r²SCAN+rVV10 predicts that a Ti₃AlC(100)/Ti₃AlN(100) junction has a work of separation W_sep of 4.69 J m⁻², a minimum atom–atom distance between film and substrate of 2.09 Å and a V_CPD of 0.595 eV.
r²SCAN+rVV10 gives a tetraindium triselenide (010)/Ag₂ZnSiS₄(010) junction a work of separation W_sep of 0.27 J m⁻², a minimum atom–atom distance between film and substrate of 2.56 Å and an interfacial dipole energy of -0.45 eV.
r²SCAN+rVV10 gives a cobalt(II) fluoride (100)/perovskite calcium stannate (001) junction a work of separation W_sep of 2.19 J m⁻², a minimum atom–atom distance between film and substrate of 1.90 Å and an interfacial dipole energy of 1.59 eV.
r²SCAN+rVV10 predicts that a vanadium diboride (101̄2)/Hf₂N₂S(0001) junction (remark: this method failed a lab check: work of separation) has a work of separation W_sep of 2.48 J m⁻².
r²SCAN+rVV10 predicts that a Sc₅Si₃(0001)/AuSn(0001) junction has a work of separation W_sep of 3.25 J m⁻², a minimum atom–atom distance between film and substrate of 2.49 Å and a V_CPD of -2.21 eV.
r²SCAN+rVV10 gives a hafnium carbide (100)/tetrairon nitride (100) junction a work of separation W_sep of 3.81 J m⁻², a minimum atom–atom distance between film and substrate of 2.01 Å and a V_CPD of 0.07 eV.
r²SCAN+rVV10 gives a tantalum diboride (101̄2)/cubic cadmium selenide (110) junction, coincidence cell 3 (remark: this method failed a lab check: work of separation) a work of separation W_sep of 1.67 J m⁻².
r²SCAN+rVV10 gives a calcium titanate (100)/cubic lanthanum aluminate (110) junction a work of separation W_sep of 3.27 J m⁻², a minimum atom–atom distance between film and substrate of 1.91 Å and an interfacial dipole energy of -0.209 eV.
r²SCAN+rVV10 predicts that a tantalum diarsenide (201̄)/zirconium carbide (100) junction has a work of separation W_sep of 1.40 J m⁻², a minimum atom–atom distance between film and substrate of 2.11 Å and a V_CPD of 1.33 eV.
r²SCAN+rVV10 predicts that a palladium(100)/SrPd₂(100) junction, coincidence cell 2 has a work of separation W_sep of 3.07 J m⁻², a minimum atom–atom distance between film and substrate of 2.72 Å and a V_CPD of 1.31 eV.
r²SCAN+rVV10 predicts that a palladium monotelluride (101̄0)/rhodium trifluoride (101̄4) junction (remark: this method failed a lab check: work of separation) has a work of separation W_sep of 1.34 J m⁻².
r²SCAN+rVV10 predicts that Fm-3m Ac(100) on Fm-3m Th(100) has a work of separation W_sep of 1.59 J m⁻², a minimum atom–atom distance between film and substrate of 3.43 Å and a V_CPD of -0.936 eV.
r²SCAN+rVV10 predicts that a strontium oxide (100)/potassium fluoride (100) junction has a work of separation W_sep of 0.925 J m⁻², a minimum atom–atom distance between film and substrate of 2.59 Å and an interfacial dipole energy of 0.852 eV.
r²SCAN+rVV10 gives a rhodium(110)/scandium monotelluride (101̄0) junction a work of separation W_sep of 2.63 J m⁻², a minimum atom–atom distance between film and substrate of 2.45 Å and a V_CPD of 1.03 eV.
r²SCAN+rVV10 predicts that Fd-3m NdPt2(111) on P21212 As2SO6(001) (remark: this method failed a lab check: work of separation) has a work of separation W_sep of 2.43 J m⁻².
r²SCAN+rVV10 gives indium(101) on Ta-ended tungsten carbide-type tantalum nitride (0001) a work of separation W_sep of 3.03 J m⁻², a Wad (capped at 2γ_metal) of 1.03 J m⁻², a contact angle θ of 0 ° and an interface spacing of 2.45 Å.